First-principles data

Task: estimate the r2SCAN result for Ac4Tc6O19 (I23).
Answer: unit cell volume (58 atoms) 772.6 Å³

Task: estimate the r²SCAN+rVV10 result for monoclinic Cs3CeSc2S6 (C2/m, no. 12).
Answer: unit cell volume 659.3 Å³, number of atoms in the cell 24 and volume per atom 27.47 Å³

Task: estimate the PET-OMat-S+D3(BJ) (machine-learned potential) result for orthorhombic In2ScN3 (Cmc2_1, no. 36).
Answer: unit cell volume 365.9 Å³, number of atoms in the cell 24 and volume per atom 15.24 Å³

Task: estimate the r2SCAN result for monoclinic Al4TaNb3O16 (P2, no. 3).
Answer: unit cell volume 240.7 Å³ and number of formula units Z 1

Q: What does PBEsol give for tetragonal YBiCl6 (P4/mmm, no. 123)?
A: The unit cell volume (Z = 1) is 297.9 Å³.

Task: estimate the MACE-MPA-0 (machine-learned potential) result for monoclinic Pd3Pt2NiGe3 (Pm, no. 6).
Answer: unit cell volume 135.2 Å³, number of formula units Z 1 and volume per atom 15.02 Å³

Task: estimate the PBEsol result for rhombohedral AlHfCN (R3m, no. 160).
Answer: unit cell volume (hexagonal axes) 127.5 Å³ and number of atoms in the cell 12

Task: estimate the HSE06 result for orthorhombic zinc selenite (Pbca, no. 61).
Answer: unit cell volume 557.2 Å³ and number of atoms in the cell 40